Calculated properties

Task: estimate the r2SCAN+rVV10 result for Sb2Se (C2/m).
Answer: Sb–Se nearest-neighbor distance 2.63 Å and minimum Sb–Sb interatomic distance 3.05 Å

Q: What does r2SCAN meta-GGA give for Cu5Te2S2 (C2/m)?
A: The Cu–S nearest-neighbor distance is 2.13 Å and the Cu–Te nearest-neighbor distance is 2.54 Å.